Calculated properties

We ran DFT-r2SCAN on Sr10Ge6F [I-42m] and found that its Ge 4s electron count per atom (filled states) is 1.7, its centre of gravity of the occupied Ge 4s states with respect to the Fermi energy is -7.33 eV, its Ge 4p electron count per atom (filled states) is 4.1, its centre of gravity of the occupied Ge 4p states with respect to the Fermi energy is -1.10 eV, its F 2p electron count per atom (filled states) is 5.8 and its centre of gravity of the occupied F 2p states with respect to the Fermi energy is -6.87 eV.
We ran DFT-r2SCAN on Mg3Ag4Al4 [Immm] and found that its Ag 4d electron count per atom (filled states) is 9.8, its centre of gravity of the occupied Ag 4d states with respect to the Fermi energy is -5.86 eV, its Al 3p electron count per atom (filled states) is 2.7 and its centre of gravity of the occupied Al 3p states with respect to the Fermi energy is -3.27 eV.
We ran r2SCAN+rVV10 on BiIn4Te3 [I4/mmm, No. 139] and found that its In 5p electron count per atom (filled states) is 1.6, its Te 5s electron count per atom (filled states) is 1.7, its centre of gravity of the occupied Te 5s states with respect to the Fermi energy is -11.59 eV, its Te 5p electron count per atom (filled states) is 4.3 and its centre of gravity of the occupied Te 5p states with respect to the Fermi energy is -3.24 eV.
When Tl2GeBr4 [C2/m] is calculated with r2SCAN+rVV10, the Tl 6s electron count per atom (filled states) is 1.9, the mean energy of the filled thallium 6s states measured from the valence band edge is -4.12 eV, the Tl 6p electron count per atom (filled states) is 0.8, the Ge 4s electron count per atom (filled states) is 2.0, the mean energy of the filled germanium 4s states measured from the valence band edge is -6.32 eV and the Ge 4p electron count per atom (filled states) is 1.6.
We ran DFT-r2SCAN on La3NiAlS7 [P63] and found that its S 3p electron count per atom (filled states) is 4.8 and its mean energy of the filled sulfur 3p states measured from the valence band edge is -2.14 eV.
We ran r2SCAN+rVV10 on C16H28CuN4O14 [P-1, No. 2] and found that its C 2p electron count per atom (filled states) is 2.6, its mean energy of the filled carbon 2p states measured from the valence band edge is -5.58 eV, its O 2p electron count per atom (filled states) is 4.9 and its mean energy of the filled oxygen 2p states measured from the valence band edge is -3.40 eV.
When Tl2LaCu3F12 [P-1] is calculated with r2SCAN+U, the Tl 6s electron count per atom (filled states) is 1.8, the mean energy of the filled thallium 6s states measured from the valence band edge is -1.86 eV, the Tl 6p electron count per atom (filled states) is 0.4, the mean energy of the filled thallium 6p states measured from the valence band edge is -3.05 eV, the La 5d electron count per atom (filled states) is 0.9 and the mean energy of the filled lanthanum 5d states measured from the valence band edge is -3.80 eV.
When C15 EuRh2 is calculated with DFT-r2SCAN, the Eu 5d electron count per atom (filled states) is 1.8, the centre of gravity of the occupied Eu 5d states with respect to the Fermi energy is -2.34 eV, the Eu 4f electron count per atom (filled states) is 6.7, the centre of gravity of the occupied Eu 4f states with respect to the Fermi energy is -0.34 eV, the Rh 4d electron count per atom (filled states) is 8.2 and the centre of gravity of the occupied Rh 4d states with respect to the Fermi energy is -2.27 eV.
We ran DFT-r2SCAN on Y2MoMnSi2C [Cm] and found that its Y 4d electron count per atom (filled states) is 2.1, its Mo 4d electron count per atom (filled states) is 5.3, its centre of gravity of the occupied Mo 4d states with respect to the Fermi energy is -2.76 eV, its Mn 3d electron count per atom (filled states) is 5.7, its centre of gravity of the occupied Mn 3d states with respect to the Fermi energy is -2.49 eV and its Si 3p electron count per atom (filled states) is 3.0.
When Ti3NbSb [P-1, No. 2] is calculated with DFT-r2SCAN, the Sb 5p electron count per atom (filled states) is 3.8 and the centre of gravity of the occupied Sb 5p states with respect to the Fermi energy is -4.01 eV.
We ran DFT-r2SCAN on BaPd2SnSb [P21/m] and found that its Sn 5p electron count per atom (filled states) is 2.9, its centre of gravity of the occupied Sn 5p states with respect to the Fermi energy is -2.64 eV, its Sb 5s electron count per atom (filled states) is 1.7, its centre of gravity of the occupied Sb 5s states with respect to the Fermi energy is -9.58 eV, its Sb 5p electron count per atom (filled states) is 3.8 and its centre of gravity of the occupied Sb 5p states with respect to the Fermi energy is -2.96 eV.
We ran DFT-r2SCAN on Ta2S3 [P2_1/m, No. 11] and found that its Ta 5d electron count per atom (filled states) is 4.0, its centre of gravity of the occupied Ta 5d states with respect to the Fermi energy is -3.59 eV, its S 3p electron count per atom (filled states) is 4.4 and its centre of gravity of the occupied S 3p states with respect to the Fermi energy is -4.73 eV.
We ran DFT-r2SCAN on MgSc8S4 [I4/m] and found that its Sc 3d electron count per atom (filled states) is 2.0, its centre of gravity of the occupied Sc 3d states with respect to the Fermi energy is -1.78 eV, its S 3p electron count per atom (filled states) is 4.7 and its centre of gravity of the occupied S 3p states with respect to the Fermi energy is -5.34 eV.
We ran DFT-r2SCAN on Sr2PtRhO6 [C2/m, No. 12] and found that its Pt 5d electron count per atom (filled states) is 7.6, its mean energy of the filled platinum 5d states measured from the valence band edge is -4.19 eV, its Rh 4d electron count per atom (filled states) is 7.0, its mean energy of the filled rhodium 4d states measured from the valence band edge is -3.45 eV, its O 2p electron count per atom (filled states) is 5.0 and its mean energy of the filled oxygen 2p states measured from the valence band edge is -3.34 eV.
We ran DFT-r2SCAN on CaAcReO6 [P312, No. 149] and found that its O 2p electron count per atom (filled states) is 4.8 and its mean energy of the filled oxygen 2p states measured from the valence band edge is -1.93 eV.
When BaAl2Si3O4N4 [Cmc2_1, No. 36] is calculated with DFT-r2SCAN, the Ba 5p electron count per atom (filled states) is 5.9, the mean energy of the filled barium 5p states measured from the valence band edge is -11.74 eV, the Al 3p electron count per atom (filled states) is 0.8, the mean energy of the filled aluminum 3p states measured from the valence band edge is -3.74 eV, the Si 3p electron count per atom (filled states) is 1.1 and the mean energy of the filled silicon 3p states measured from the valence band edge is -4.65 eV.